Simulation summary

DFT-r2SCAN predicts that TiNb$_2$Rh$_3$ (#65) has a bare Drude plasma energy of 4.64 eV, a smallest principal Drude plasma energy ħω_p of 3.19 eV, an energy of the lowest plasmon mode of 9.77 eV, a solar absorptance of an opaque sample of 37 %, a daylight transmission at 10 nm thickness of 15 % and a hyperbolic bandwidth of 0.00 eV.
DFT-r2SCAN gives Mo2Rh4Pt3 (C2/m) a bare Drude plasma energy of 4.31 eV, a smallest principal Drude plasma energy ħω_p of 3.41 eV, a plasmonic quality factor −ε$_1$/ε$_2$ at 633 nm of 0.39, a solar absorptance of an opaque sample of 26 %, a daylight transmission at 10 nm thickness of 9 % and a hyperbolic bandwidth of 0.00 eV.
DFT-r2SCAN gives Ba$_2$ZnGa$_3$Al$_4$ (#115) a bare Drude plasma energy of 3.62 eV, a smallest principal Drude plasma energy ħω_p of 1.73 eV, an energy of the lowest plasmon mode of 11.99 eV, a solar absorptance of an opaque sample of 41 %, a daylight transmission at 10 nm thickness of 15 % and a hyperbolic bandwidth of 0.00 eV.
DFT-r2SCAN predicts that Zr$_2$ZnAl (#139) has a bare Drude plasma energy of 4.14 eV, a smallest principal Drude plasma energy ħω_p of 2.77 eV, an energy of the lowest plasmon mode of 15.80 eV, a plasmonic quality factor −ε$_1$/ε$_2$ at 633 nm of 0.03, a solar absorptance of an opaque sample of 43 % and a daylight transmission at 10 nm thickness of 29 %.
DFT-r2SCAN gives ScMg$_2$Cu (#139) a bare Drude plasma energy of 4.74 eV, a smallest principal Drude plasma energy ħω_p of 4.64 eV, an energy of the lowest plasmon mode of 12.12 eV, a plasmonic quality factor −ε$_1$/ε$_2$ at 633 nm of 0.63, a solar absorptance of an opaque sample of 34 % and a daylight transmission at 10 nm thickness of 35 %.
DFT-r2SCAN predicts that DyGa$_3$ (#166) has a bare Drude plasma energy of 3.82 eV, a smallest principal Drude plasma energy ħω_p of 3.47 eV, an energy of the lowest plasmon mode of 14.39 eV, a plasmonic quality factor −ε$_1$/ε$_2$ at 633 nm of 0.36, a solar absorptance of an opaque sample of 31 % and a daylight transmission at 10 nm thickness of 13 %.
DFT-r2SCAN gives Zn2GaAl2 (C2/m) a bare Drude plasma energy of 9.98 eV, a smallest principal Drude plasma energy ħω_p of 8.74 eV, an energy of the lowest plasmon mode of 14.07 eV, a plasmonic quality factor −ε$_1$/ε$_2$ at 633 nm of 1.8, a solar absorptance of an opaque sample of 11 % and a daylight transmission at 10 nm thickness of 10 %.
r²SCAN+rVV10 predicts that NiBi$_4$ (#125) has a bare Drude plasma energy of 4.99 eV, a smallest principal Drude plasma energy ħω_p of 4.93 eV, an energy of the lowest plasmon mode of 14.79 eV, a plasmonic quality factor −ε$_1$/ε$_2$ at 633 nm of 0.32, a solar absorptance of an opaque sample of 30 % and a daylight transmission at 10 nm thickness of 13 %.